First-principles data

We ran r2SCAN on Ga4LaRh (Cmcm, No. 63) and found that its energy above hull is 44 meV/atom, its cohesive energy is 4.15 eV/atom, its states at Fermi level is 0.30 per eV per atom, its unenhanced Sommerfeld coefficient is 4.20 mJ/(mol K²) and its density is 7.56 g/cm³. We ran r2SCAN on O19Os6Yb4 (I23, No. 197) and found that its energy above hull is 27 meV/atom, its cohesive energy is 5.72 eV/atom, its states at Fermi level is 0.83 per eV per atom, its unenhanced Sommerfeld coefficient is 56.8 mJ/(mol K²), its density is 10.02 g/cm³ and its formation energy with spin-orbit coupling is -1.915 eV/atom. When Ba3CaMg (Cmcm, No. 63) is calculated with r2SCAN, the energy above hull is 75 meV/atom, the cohesive energy is 1.95 eV/atom, the states at Fermi level is 0.83 per eV per atom, the unenhanced Sommerfeld coefficient is 9.80 mJ/(mol K²) and the density is 3.05 g/cm³. We ran r2SCAN on Ba2Ge3In6 (P-62m, No. 189) and found that its energy above hull is 129 meV/atom, its cohesive energy is 3.04 eV/atom, its states at Fermi level is 0.46 per eV per atom, its unenhanced Sommerfeld coefficient is 11.9 mJ/(mol K²) and its density is 6.29 g/cm³. When NiZrTe2 (Cmce) is calculated with r²SCAN+rVV10, the energy above hull is 14 meV/atom, the cohesive energy is 4.77 eV/atom, the states at Fermi level is 0.21 per eV per atom, the unenhanced Sommerfeld coefficient is 1.96 mJ/(mol K²), the density is 6.80 g/cm³ and the formation energy with spin-orbit coupling is -0.790 eV/atom. When Au5InTe (P4/mmm) is calculated with r2SCAN, the energy above hull is 132 meV/atom, the cohesive energy is 3.12 eV/atom, the states at Fermi level is 0.34 per eV per atom, the unenhanced Sommerfeld coefficient is 5.67 mJ/(mol K²), the density is 14.08 g/cm³ and the formation energy with spin-orbit coupling is 0.002 eV/atom. We ran r2SCAN on La3YPd12 (P4/mmm) and found that its energy above hull is 1 meV/atom, its cohesive energy is 4.90 eV/atom, its states at Fermi level is 0.24 per eV per atom, its unenhanced Sommerfeld coefficient is 9.0 mJ/(mol K²) and its density is 10.17 g/cm³. When Ba5InZn2 (I4/mcm, No. 140) is calculated with r2SCAN, the energy above hull is 23 meV/atom, the cohesive energy is 2.19 eV/atom, the states at Fermi level is 0.58 per eV per atom, the unenhanced Sommerfeld coefficient is 10.96 mJ/(mol K²) and the density is 4.53 g/cm³.